First-principles data

* GaZnGeN3 (C222, orthorhombic), temperature: 300: r²SCAN κL along c at 300 K (r2SCAN-BTE) 74.90 W m⁻¹ K⁻¹
* Ag2MgSiTe4 (I-42m), temperature: 300: r²SCAN κL along c at 300 K (r2SCAN-BTE) 0.94 W m⁻¹ K⁻¹
* zinc tin nitride (ZnSnN2) (Pmc21, orthorhombic), temperature: 300: r²SCAN+rVV10 κL along c at 300 K (r2SCAN-BTE) 54.69 W m⁻¹ K⁻¹